DFT results

PoSe2 [P-3m1, trigonal], start: r²SCAN, carriers: holes by G₀W₀@r2SCAN => hole mass by G0W0, in the lightest direction 0.23 mₑ, hole mass by G0W0, in the heaviest direction 0.30 mₑ, assured density-of-states mass of the holes by G0W0 0.60 mₑ, complexity factor of the holes by G0W0 11.1, assured complexity factor of the holes by G0W0 2.5